Within DFT (r2SCAN), the Zr-Cu-Zn compound Zr3Cu2Zn (No. 65) is found to have an unscreened Drude plasma energy of 3.13 eV, a smallest principal Drude plasma energy ħω_p of 3.00 eV, a ħω of the lowest plasmon of 14.64 eV, a quasi-static Q_LSPR (−ε1/ε2) at 633 nm of 0.01, a solar absorptivity of the opaque material of 44 % and a VLT (10 nm film) of 27 %.
Within DFT (r2SCAN), nickel iridium germanide (NiIr3Ge4) (No. 6) is found to have an unscreened Drude plasma energy of 3.73 eV, a smallest principal Drude plasma energy ħω_p of 2.01 eV, a ħω of the lowest plasmon of 21.04 eV, a solar absorptivity of the opaque material of 50 %, a VLT (10 nm film) of 28 % and a spectral extent of optical hyperbolicity of 0.03 eV.